Computed values

r2SCAN meta-GGA run on orthorhombic AgO2Rb (Cmcm) finished: mean electron effective mass = 1.50 m_e
DFT (PBEsol) run on monoclinic ordered Mg0.5Zn0.5GeAs2 (Pc) finished: mean electron effective mass = 0.04 m_e
HISS run on monoclinic As2InRbZn (C2/m) finished: mean electron effective mass = 0.15 m_e
r²SCAN+SOC run on tetragonal BaCaFP (P4/nmm) finished: mean electron effective mass = 1.08 m_e
r²SCAN+rVV10 run on tetragonal RbTe4Tm (P4/nbm) finished: mean electron effective mass = 0.63 m_e
r2SCAN meta-GGA run on orthorhombic K4O3Sn (Pbca) finished: mean electron effective mass = 1.20 m_e
r2SCAN meta-GGA run on rhombohedral BiF6Rb (R-3) finished: mean electron effective mass = 1.30 m_e
rSCAN run on monoclinic CdInLiSe3 (Cm) finished: mean electron effective mass = 0.17 m_e